DFT results

| Formula | Symmetry | Functional | Result |
|---|---|---|---|
| triclinic Ge1 Lu1 O7 Sc1 Si1 | P1, no. 1 | DFT (PBEsol) | unit cell volume 136.3 Å³; number of formula units Z 1; volume per atom 12.39 Å³ |
| trigonal Ba1 O6 Ru1 Te1 | P312, no. 149 | r2SCAN+rVV10 | unit cell volume 136.9 Å³; number of formula units Z 1; volume per atom 15.21 Å³ |
| SrPt2B | P6222 | r2SCAN meta-GGA | unit cell volume 209.2 Å³; number of formula units Z 3; volume per atom 17.43 Å³ |
| trigonal Al2 Fe9 Ti7 | P-31m, no. 162 | r2SCAN meta-GGA | unit cell volume 222.3 Å³; number of atoms in the cell 18; volume per atom 12.35 Å³ |
| rhombohedral K1 Li1 O6 Ta2 | R32, no. 155 | SevenNet-l3i5 (machine-learned potential) | unit cell volume (hexagonal axes) 372.2 Å³; number of formula units Z 3; volume per atom 12.41 Å³ |
| alpha-sodium aluminate | R-3m, no. 166 | SevenNet-l3i5 (machine-learned potential) | unit cell volume (hexagonal axes, Z = 3) 117.2 Å³; volume per atom 9.766 Å³ |
| trigonal Br1 S1 Ti1 | P3m1, no. 156 | r2SCAN+rVV10 | unit cell volume 65.94 Å³; number of formula units Z 1 |
| trigonal C6 N6 Na2 Pt1 | P-31m, no. 162 | DFT (PBEsol) | unit cell volume 256.3 Å³; number of atoms in the cell 15 |
| monoclinic O10 Ta3 V1 | Pm, no. 6 | SevenNet-l3i5 (machine-learned potential) | unit cell volume (Z = 1) 242.3 Å³ |
| orthorhombic Al3 Au5 Pd1 Zr3 | Imm2, no. 44 | DFT (PBEsol) | unit cell volume (24 atoms) 419.7 Å³; volume per atom 17.49 Å³ |
| rhombohedral barium fluorosilicate | R-3m, no. 166 | r2SCAN meta-GGA | unit cell volume (hexagonal axes) 313.2 Å³; number of atoms in the cell 24 |
| Lu3Fe2Ge7 | Cmmm | r2SCAN meta-GGA | unit cell volume (Z = 2) 427.2 Å³ |